We ran r2SCAN with HSE06 band edges on Tm on In's site in In2S3 [R-3c] (in the growth that favours it most) and found that its defect formation energy of the +3 charge state for E_F at the valence band edge is -0.11 eV and its defect formation energy of the 0 charge state for E_F at the valence band edge is 0.31 eV.

We ran r2SCAN+U on MnAs2O4 [P42/mbc] (at a temperature of 300 K) and found that its wavenumber below which vibrational modes carry 50% of the heat current is 49 cm-1 and its wavenumber below which vibrational modes carry 90% of the heat current is 235 cm-1.

We ran optB88-vdW on Re3N [P-6m2] and found that its DOS within ~0.2 eV of E_F is 0.463 states/eV per atom and its average electron speed at the Fermi level is 5.756 10⁵ m/s.

When SnSrF6 [Fm-3m] is calculated with r²SCAN, the energy spacing of the two uppermost valence bands is 0.00 eV.

When GaAu2Ag6 [C2/m] is calculated with r²SCAN, the perceptual lightness L* is 89, the a* (CIELAB colour) is 1, the yellowness (b*) is 5 and the C* value in CIELAB color space is 5.

When verbeekite (PdSe2) is calculated with r²SCAN, the Pd-projected ⟨ω_ph⟩ is 145 cm-1 and the Se-projected ⟨ω_ph⟩ is 156 cm-1.

We ran r²SCAN on SnZrCa2O6 [R3] and found that its Froehlich coupling parameter of the electron polaron is 2.39, its E_b (electron polaron) is 181 meV, its electron polaron effective mass is 1.3 m_0 and its average LO phonon energy is 73 meV.

When SnTiNb2S8 [P-1] is calculated with rVV10, the DOS within ~0.4 eV of E_F is 0.428 states/eV per atom.

When GaCuMg [P-62m] is calculated with r²SCAN, the number of 3d electrons per copper atom in filled states is 9.8, the centroid of the occupied Cu 3d PDOS (E_F = 0) is -3.51 eV, the number of 4s electrons per gallium atom in filled states is 1.5, the centroid of the occupied Ga 4s PDOS (E_F = 0) is -6.41 eV, the number of 4p electrons per gallium atom in filled states is 3.0 and the centroid of the occupied Ga 4p PDOS (E_F = 0) is -3.26 eV.

We ran r²SCAN on GaIrRuY2 [Imm2] and found that its EFG tensor eigenvalue V_zz for Y is -7.91 ×10²¹ V/m², its η of the EFG at Y is 0.43, its EFG tensor eigenvalue V_zz for Ru is -15.9 ×10²¹ V/m², its η of the EFG at Ru is 0.37, its magnitude of the Ru quadrupole coupling constant is 176 MHz and its position of the highest-frequency peak in the ruthenium NQR spectrum is 51.6 MHz.

We ran r²SCAN on Sn3Sr2 [Immm] and found that its atomic volume is 32.8 A^3/atom.

When ZrZnCs2S4 [Fddd] is calculated with r2SCAN+rVV10, the atomic volume is 32.1 A^3/atom.

We ran r²SCAN on Ca7Ge2NbN9 [P21/m] and found that its band gap pressure coefficient is 0.3 meV/GPa, its calculated derivative of the band gap with respect to ln V is -0.02 eV, its calculated rate of change of the minimum vertical gap with the natural logarithm of volume is -0.09 eV and its bulk modulus is 98.3 GPa.

We ran r²SCAN on Sc3Zr2Al [Cmmm] and found that its resistivity–mean free path product along the worst axis is 25.2 ×10⁻¹⁶ Ω m² and its transport spin polarization P_t is 15 %.

When the (001) surface of SrMgSi2 [Pnma] (ending in Mg over Si) is calculated with r²SCAN, the surface energy averaged over both terminations is 0.78 J/m² and the mean tensile surface stress averaged over in-plane directions is 1.0 N/m.

When Ta on In's site in wolframite InTaO4 [P2/c] is calculated with r2SCAN with HSE06 band edges, the zero-phonon line for hole capture in charge state +1 is 4.41 eV, the avg. phonon energy (h⁺ capture at q = +1) is 83 meV and the PL peak position for radiative hole capture by the +1 charge state is 3.87 eV.